Calculated properties

crystal	symmetry	case	theory	result
KCaBr3	Pnma	(010) surface, ending in half a plane of KBr over Br	r2SCAN+rVV10	filled surface-state position with respect to the VB maximum 0.61 eV; empty surface state depth below E_C 0.14 eV; azimuthally averaged tensile surface stress 0.1 N/m
CaNiVO9P2	No. 62	(100) facet, top layer half a layer of O, then P, Ca, O, O, half a layer of O and V	r2SCAN+U	filled surface-state position with respect to the VB maximum 0.97 eV; azimuthally averaged tensile surface stress 1.3 N/m
lithium chromium pyrophosphate	No. 4	(100) facet, top layer O, then O	r2SCAN+U	filled surface-state position with respect to the VB maximum 0.38 eV; empty surface state depth below E_C 0.93 eV; azimuthally averaged tensile surface stress -0.3 N/m
Sc2H3P3O9	No. 176	(11-22) facet, top layer H (out of H2O2), then O, O (out of PO), HO (out of HPO), Sc2PO, O, P (out of HPO), P (out of PO), HO2 (out of H2O2) and 2 O	DFT (r2SCAN)	filled surface-state position with respect to the VB maximum 0.51 eV; empty surface state depth below E_C 0.16 eV; azimuthally averaged tensile surface stress 0.1 N/m
NaNbO2F2	P21/c	(10-1) surface, ending in half a plane of F over half a plane of F and O	DFT (r2SCAN)	filled surface-state position with respect to the VB maximum 0.30 eV; azimuthally averaged tensile surface stress -0.5 N/m
zinc aluminum telluride	No. 82	(100) facet, top layer 2 Te, then ZnAl2	r2SCAN+rVV10	filled surface-state position with respect to the VB maximum 0.58 eV; azimuthally averaged tensile surface stress 0.1 N/m
Na2ZnV2O7	P-421m	(101) surface, ending in O (out of 3 O) over Na, 2 O (out of 3 O) and V	DFT (r2SCAN)	filled surface-state position with respect to the VB maximum 0.41 eV; azimuthally averaged tensile surface stress 0.1 N/m
Ba2ZnTeO6	Fm-3m	(110) surface, ending in 2 O over Ba2ZnTeO2	DFT (r2SCAN)	filled surface-state position with respect to the VB maximum 0.45 eV; azimuthally averaged tensile surface stress 0.7 N/m
geikielite (MgTiO3)	R-3	(01-12) surface, ending in O over O and MgTi	DFT (r2SCAN)	filled surface-state position with respect to the VB maximum 0.45 eV; azimuthally averaged tensile surface stress -0.2 N/m
AuNaS4O14	No. 14	(001) facet, top layer O, then O, S, O, O and O	DFT (r2SCAN)	filled surface-state position with respect to the VB maximum 0.52 eV; azimuthally averaged tensile surface stress 0.3 N/m
nickel phosphorus triselenide	No. 12	(130) facet, top layer 2 Se, then Se	r2SCAN+rVV10	filled surface-state position with respect to the VB maximum 0.17 eV; empty surface state depth below E_C 0.61 eV; azimuthally averaged tensile surface stress 1.1 N/m
B-tantalum pentoxide	No. 15	(100) facet, top layer O, then Ta	DFT (r2SCAN)	filled surface-state position with respect to the VB maximum 1.64 eV; azimuthally averaged tensile surface stress 0.6 N/m
Na3VF6	P21/c	(001) surface, ending in Na over F	r2SCAN+U	filled surface-state position with respect to the VB maximum 0.12 eV; azimuthally averaged tensile surface stress -0.2 N/m
MnOHCl	No. 62	(101) facet, top layer Cl, then Cl and H	r2SCAN+U+rVV10	filled surface-state position with respect to the VB maximum 0.53 eV; azimuthally averaged tensile surface stress 0.7 N/m
CoZnP2O7	No. 14	(010) facet, top layer Zn, then Co	r2SCAN+U	filled surface-state position with respect to the VB maximum 0.17 eV; empty surface state depth below E_C 0.25 eV; azimuthally averaged tensile surface stress 0.2 N/m
FeVO4·H2O	P-1	(010) surface, ending in H (out of OH) over O, H, O (out of OH) and Fe	r2SCAN+U	filled surface-state position with respect to the VB maximum 0.16 eV; azimuthally averaged tensile surface stress 0.6 N/m